## Sc3RhGa5 (#38)
r2SCAN results
remark: metallic, and in good metals electrons carry most of the heat
B/G: 1.66
speed of sound (longitudinal): 5.44 km s⁻¹
transverse elastic wave velocity v_t: 3.14 km s⁻¹
mean sound speed: 3.49 km s⁻¹
T_Debye: 401 K
glass limit of κ_lat: 0.97 W/(m·K)

## Sr6Pt(CN2)2N3 (#18)
r2SCAN results
B/G: 2.37
speed of sound (longitudinal): 4.49 km s⁻¹
transverse elastic wave velocity v_t: 2.33 km s⁻¹
mean sound speed: 2.61 km s⁻¹
T_Debye: 299 K
glass limit of κ_lat: 0.75 W/(m·K)

## Ba2Au2In (#15)
r2SCAN results
remark: metallic, and in good metals electrons carry most of the heat
B/G: 2.67
speed of sound (longitudinal): 2.64 km s⁻¹
transverse elastic wave velocity v_t: 1.32 km s⁻¹
mean sound speed: 1.48 km s⁻¹
T_Debye: 141 K
glass limit of κ_lat: 0.30 W/(m·K)

## SrRh(PO4)2 (#12)
r2SCAN results
B/G: 1.81
speed of sound (longitudinal): 5.76 km s⁻¹
transverse elastic wave velocity v_t: 3.25 km s⁻¹
mean sound speed: 3.61 km s⁻¹
T_Debye: 461 K
glass limit of κ_lat: 1.3 W/(m·K)

## Cu5Sn2S7 (C2)
r2SCAN results
remark: metallic, and in good metals electrons carry most of the heat
B/G: 2.67
speed of sound (longitudinal): 4.98 km s⁻¹
transverse elastic wave velocity v_t: 2.49 km s⁻¹
mean sound speed: 2.79 km s⁻¹
T_Debye: 308 K
glass limit of κ_lat: 0.76 W/(m·K)

## ZrNb4Mo5 (#123)
r2SCAN results
remark: metallic, and in good metals electrons carry most of the heat
B/G: 3.40
speed of sound (longitudinal): 5.57 km s⁻¹
transverse elastic wave velocity v_t: 2.56 km s⁻¹
mean sound speed: 2.89 km s⁻¹
T_Debye: 334 K
glass limit of κ_lat: 0.90 W/(m·K)

## Nb6MoNi (#139)
r2SCAN results
remark: metallic, and in good metals electrons carry most of the heat
B/G: 3.23
speed of sound (longitudinal): 5.55 km s⁻¹
transverse elastic wave velocity v_t: 2.60 km s⁻¹
mean sound speed: 2.93 km s⁻¹
T_Debye: 340 K
glass limit of κ_lat: 0.91 W/(m·K)

## C7H11MnN5O7 (#2)
r2SCAN+rVV10 results
B/G: 2.77
speed of sound (longitudinal): 4.13 km s⁻¹
transverse elastic wave velocity v_t: 2.04 km s⁻¹
mean sound speed: 2.29 km s⁻¹
T_Debye: 323 K
glass limit of κ_lat: 1.0 W/(m·K)

## Ta3NbMo4 (#123)
r2SCAN results
remark: metallic, and in good metals electrons carry most of the heat
B/G: 2.98
speed of sound (longitudinal): 5.20 km s⁻¹
transverse elastic wave velocity v_t: 2.50 km s⁻¹
mean sound speed: 2.81 km s⁻¹
T_Debye: 328 K
glass limit of κ_lat: 0.87 W/(m·K)

## C4H6CdClN2O4P (P-1)
r2SCAN+rVV10 results
B/G: 2.44
speed of sound (longitudinal): 4.02 km s⁻¹
transverse elastic wave velocity v_t: 2.07 km s⁻¹
mean sound speed: 2.32 km s⁻¹
T_Debye: 313 K
glass limit of κ_lat: 0.93 W/(m·K)

## SmIr3B2 (P6/mmm)
r2SCAN results
remark: metallic, and in good metals electrons carry most of the heat
B/G: 2.06
speed of sound (longitudinal): 5.28 km s⁻¹
transverse elastic wave velocity v_t: 2.87 km s⁻¹
mean sound speed: 3.20 km s⁻¹
T_Debye: 399 K
glass limit of κ_lat: 1.1 W/(m·K)

## IrPt2Cu (#65)
r2SCAN results
remark: metallic, and in good metals electrons carry most of the heat
B/G: 2.24
speed of sound (longitudinal): 4.81 km s⁻¹
transverse elastic wave velocity v_t: 2.54 km s⁻¹
mean sound speed: 2.84 km s⁻¹
T_Debye: 350 K
glass limit of κ_lat: 0.94 W/(m·K)

## BaMgSnAs2 (Cmc21)
r2SCAN+rVV10 results
B/G: 2.05
speed of sound (longitudinal): 3.65 km s⁻¹
transverse elastic wave velocity v_t: 1.98 km s⁻¹
mean sound speed: 2.21 km s⁻¹
T_Debye: 212 K
glass limit of κ_lat: 0.44 W/(m·K)

## CrFeNi2 (#123)
r2SCAN results
remark: metallic, and in good metals electrons carry most of the heat
B/G: 1.86
speed of sound (longitudinal): 6.07 km s⁻¹
transverse elastic wave velocity v_t: 3.39 km s⁻¹
mean sound speed: 3.78 km s⁻¹
T_Debye: 500 K
glass limit of κ_lat: 1.4 W/(m·K)

## LaMnCoSi2 (#119)
r2SCAN results
remark: metallic, and in good metals electrons carry most of the heat
B/G: 1.24
speed of sound (longitudinal): 5.84 km s⁻¹
transverse elastic wave velocity v_t: 3.64 km s⁻¹
mean sound speed: 4.01 km s⁻¹
T_Debye: 463 K
glass limit of κ_lat: 1.1 W/(m·K)

## Ca2Cu3ZnSi4 (#115)
r2SCAN results
remark: metallic, and in good metals electrons carry most of the heat
B/G: 1.92
speed of sound (longitudinal): 5.90 km s⁻¹
transverse elastic wave velocity v_t: 3.27 km s⁻¹
mean sound speed: 3.64 km s⁻¹
T_Debye: 428 K
glass limit of κ_lat: 1.1 W/(m·K)

## Co4ZnGa5 (#123)
r2SCAN results
remark: metallic, and in good metals electrons carry most of the heat
B/G: 2.41
speed of sound (longitudinal): 5.14 km s⁻¹
transverse elastic wave velocity v_t: 2.66 km s⁻¹
mean sound speed: 2.98 km s⁻¹
T_Debye: 383 K
glass limit of κ_lat: 1.1 W/(m·K)

## Ba2CrN3 (#2)
r2SCAN results
B/G: 2.29
speed of sound (longitudinal): 4.76 km s⁻¹
transverse elastic wave velocity v_t: 2.50 km s⁻¹
mean sound speed: 2.80 km s⁻¹
T_Debye: 318 K
glass limit of κ_lat: 0.79 W/(m·K)

## Ti3NiSi3 (#12)
r2SCAN results
remark: metallic, and in good metals electrons carry most of the heat
B/G: 1.98
speed of sound (longitudinal): 7.58 km s⁻¹
transverse elastic wave velocity v_t: 4.16 km s⁻¹
mean sound speed: 4.64 km s⁻¹
T_Debye: 571 K
glass limit of κ_lat: 1.5 W/(m·K)

## V10Ge6N (#162)
r2SCAN results
remark: metallic, and in good metals electrons carry most of the heat
B/G: 1.11
speed of sound (longitudinal): 6.14 km s⁻¹
transverse elastic wave velocity v_t: 3.93 km s⁻¹
mean sound speed: 4.32 km s⁻¹
T_Debye: 543 K
glass limit of κ_lat: 1.4 W/(m·K)

## HfTaSi (#139)
r2SCAN results
remark: metallic, and in good metals electrons carry most of the heat
B/G: 2.33
speed of sound (longitudinal): 4.74 km s⁻¹
transverse elastic wave velocity v_t: 2.47 km s⁻¹
mean sound speed: 2.77 km s⁻¹
T_Debye: 316 K
glass limit of κ_lat: 0.79 W/(m·K)

## Y8C4O3 (C2/m)
r2SCAN results
remark: metallic, and in good metals electrons carry most of the heat
B/G: 1.35
speed of sound (longitudinal): 6.71 km s⁻¹
transverse elastic wave velocity v_t: 4.10 km s⁻¹
mean sound speed: 4.53 km s⁻¹
T_Debye: 529 K
glass limit of κ_lat: 1.3 W/(m·K)

## MnPdCuAu (#119)
r2SCAN results
remark: metallic, and in good metals electrons carry most of the heat
B/G: 2.70
speed of sound (longitudinal): 4.34 km s⁻¹
transverse elastic wave velocity v_t: 2.16 km s⁻¹
mean sound speed: 2.43 km s⁻¹
T_Debye: 296 K
glass limit of κ_lat: 0.81 W/(m·K)

## Ta3W4Mo2 (#164)
r2SCAN results
remark: metallic, and in good metals electrons carry most of the heat
B/G: 2.54
speed of sound (longitudinal): 4.99 km s⁻¹
transverse elastic wave velocity v_t: 2.54 km s⁻¹
mean sound speed: 2.84 km s⁻¹
T_Debye: 333 K
glass limit of κ_lat: 0.87 W/(m·K)

## Ca3Zn2As4 (#12)
r2SCAN results
remark: metallic, and in good metals electrons carry most of the heat
B/G: 1.65
speed of sound (longitudinal): 4.75 km s⁻¹
transverse elastic wave velocity v_t: 2.75 km s⁻¹
mean sound speed: 3.05 km s⁻¹
T_Debye: 323 K
glass limit of κ_lat: 0.72 W/(m·K)

## SrTiSi2O7 (#5)
r2SCAN results
B/G: 1.98
speed of sound (longitudinal): 7.98 km s⁻¹
transverse elastic wave velocity v_t: 4.38 km s⁻¹
mean sound speed: 4.88 km s⁻¹
T_Debye: 637 K
glass limit of κ_lat: 1.8 W/(m·K)

## MgSn2Se4 (#5)
r2SCAN+rVV10 results
B/G: 2.63
speed of sound (longitudinal): 2.67 km s⁻¹
transverse elastic wave velocity v_t: 1.34 km s⁻¹
mean sound speed: 1.50 km s⁻¹
T_Debye: 145 K
glass limit of κ_lat: 0.31 W/(m·K)

## WCrP2 (Pmc21)
r2SCAN results
remark: metallic, and in good metals electrons carry most of the heat
B/G: 1.20
speed of sound (longitudinal): 5.90 km s⁻¹
transverse elastic wave velocity v_t: 3.71 km s⁻¹
mean sound speed: 4.08 km s⁻¹
T_Debye: 507 K
glass limit of κ_lat: 1.3 W/(m·K)

## orthorhombic perovskite CaCoO3 (Pnma)
r2SCAN+U results
B/G: 1.98
speed of sound (longitudinal): 6.78 km s⁻¹
transverse elastic wave velocity v_t: 3.73 km s⁻¹
mean sound speed: 4.16 km s⁻¹
T_Debye: 560 K
glass limit of κ_lat: 1.6 W/(m·K)

## In2SnO5 (#62)
r2SCAN results
B/G: 2.76
speed of sound (longitudinal): 6.11 km s⁻¹
transverse elastic wave velocity v_t: 3.02 km s⁻¹
mean sound speed: 3.39 km s⁻¹
T_Debye: 434 K
glass limit of κ_lat: 1.2 W/(m·K)

## Ag3GeF7 (Cm)
r2SCAN results
B/G: 5.65
speed of sound (longitudinal): 3.13 km s⁻¹
transverse elastic wave velocity v_t: 1.19 km s⁻¹
mean sound speed: 1.34 km s⁻¹
T_Debye: 166 K
glass limit of κ_lat: 0.53 W/(m·K)

## Ba(NO2)2·H2O (P65)
r2SCAN results
B/G: 2.07
speed of sound (longitudinal): 3.85 km s⁻¹
transverse elastic wave velocity v_t: 2.09 km s⁻¹
mean sound speed: 2.33 km s⁻¹
T_Debye: 297 K
glass limit of κ_lat: 0.82 W/(m·K)